Calculated properties

DFT-PBEsol predicts that FeMn2Ta3 (P4/mmm) has a formation energy of -0.24 eV per atom. DFT-PBEsol predicts that Al2Sc6NO (Fm-3m) has a formation energy of -1.36 eV per atom. DFT (r2SCAN) gives SnMgLi2S4 (Pc) a formation energy of -1.24 eV per atom. PET-MAD-S 1.6 (machine-learned potential) predicts that Au2LiCsF8 (Imm2) has a formation energy of -1.86 eV per atom. r2SCAN+rVV10 predicts that MgCu2Cs2I6 (P21/m) has a formation energy of -1.06 eV per atom. SevenNet-0 (machine-learned potential) gives InCu4Sr (F-43m) a formation energy of -0.08 eV per atom. DFT (r2SCAN) predicts that YAg2GaS4 (I-4) has a formation energy of -1.02 eV per atom. DFT (LDA) predicts that NbZnCd2 (P4/mmm) (remark: doubtful: it includes the strain energy of another functional's geometry) has a formation energy of 0.04 eV per atom. DFT (r2SCAN) predicts that Al6Ti2Si (C2/m) has a formation energy of -0.30 eV per atom. DFT (r2SCAN) gives a random alloy of Zr3.75Ti1.25Ge3 (P63/mcm) a formation energy of -0.81 eV per atom. hybrid DFT (HSE06) predicts that W2Ta (Fd-3m) has a formation energy of 0.05 eV per atom. rVV10 predicts that a sheet of Pt2VMoSe8 (P2) (1 monolayer) has a formation energy of -0.28 eV per atom.